Crystal  Method  Remark  Result
SrZrN2 (10-14) [R-3m] covered by Ni3S2 (21-31) [R32]  r2SCAN+rVV10  this method failed a lab check: work of separation  work of separation per unit area 0.785 J/m2
YF3 (010) [Pnma] covered by Mo2GaC (10-10) [P6_3/mmc]  r2SCAN+rVV10  this method failed a lab check: work of separation  work of separation per unit area 0.51 J/m2
Pbcm PbO(100) on Fm-3m Li2O(111)  r2SCAN+rVV10  -  work of separation per unit area 0.283 J/m2; shortest nearest-neighbor distance across the interface 2.89 angstrom; interfacial dipole 0.357 eV
R-3m PtCoO2(0001) on P6/mmm LaGa2(0001)  r2SCAN+rVV10  -  work of separation per unit area 5.25 J/m2; shortest nearest-neighbor distance across the interface 2.22 angstrom; work function difference (film minus the substrate) 4.46 eV
LuMg (110) [Pm-3m] covered by YMg (110) [Pm-3m]  r2SCAN+rVV10  -  work of separation per unit area 2.39 J/m2; shortest nearest-neighbor distance across the interface 3.22 angstrom; work function difference (film minus the substrate) -0.103 eV
F-43m CdSe(110) on P-43m Cu3TaS4(110)  r2SCAN+rVV10  -  work of separation per unit area 0.586 J/m2; shortest nearest-neighbor distance across the interface 2.31 angstrom; interfacial dipole -0.267 eV
Sr2B2O5 (001) [P2_1/c] covered by Ru4Si3 (001) [Pnma]  r2SCAN+rVV10  this method failed a lab check: work of separation  work of separation per unit area 1.43 J/m2
GdScO3 (001) [Pnma] covered by InSb (110) [F-43m]  r2SCAN+rVV10  -  work of separation per unit area 0.811 J/m2; shortest nearest-neighbor distance across the interface 2.11 angstrom; interfacial dipole 0.810 eV
As2Se3 (010) [P2_1/c] covered by Ba3SnO (110) [Pm-3m]  r2SCAN+rVV10  this method failed a lab check: work of separation  work of separation per unit area 1.19 J/m2
HfPdSn (110) [F-43m] covered by Ta3S2 (010) [Aem2]  r2SCAN+rVV10  this method failed a lab check: work of separation  work of separation per unit area 1.19 J/m2
TiSi2 (010) [Cmcm] covered by Co2Si (100) [Pnma]  r2SCAN+rVV10  -  work of separation per unit area 5.68 J/m2; shortest nearest-neighbor distance across the interface 2.11 angstrom; work function difference (film minus the substrate) -1.22 eV
Ta (110) in contact with Al-ended Ti3AlC2 (0001)  r2SCAN+rVV10  -  interface separation energy 4.11 J/m2; W_adh (upper limit 2 × metal surface energy) 4.11 J/m2; contact angle 64 °; interface distance d_int 2.28 angstrom